Computed values

With r2SCAN, we obtain for zircon-type NbBO4 (species: Al) an energy liberated by reaction with solid Al of 2.72 eV per Al atom and a first-stage gravimetric Al uptake capacity of 19.8 %.